Simulation summary

crystal, symmetry, method, ε2^inter(0.5 eV), ε2^inter(0.75 eV), ε2^inter(1 eV), ε2^inter(1.25 eV), ε2^inter(1.5 eV), ε2^inter(2 eV)
Cu3Zn2Al2, R-3m, DFT-r2SCAN, 61, 30, 15, 7.7, 5.3, 9.8